Task: estimate the DFT (PBEsol) result for U2Rh2In (space group P4/mbm, tetragonal) (remark: other calculations of this phase find no net moment).
Answer: total spin moment 2.68 μB/formula unit

Task: estimate the r2SCANh result for TiB (space group Pnma).
Answer: net moment 0.00 μB/formula unit